Calculated properties

At the r2SCAN meta-GGA level, double perovskite Ba2ScTaO6 (space group Fm-3m) shows a volume of the unit cell (40 atoms) of 558.8 Å³ and a volume per atom of 13.97 Å³.
At the r²SCAN+rVV10 level, MoAsTe (space group P6_3/mmc, #194) shows a volume of the unit cell (Z = 4) of 266.8 Å³ and a volume per atom of 22.23 Å³.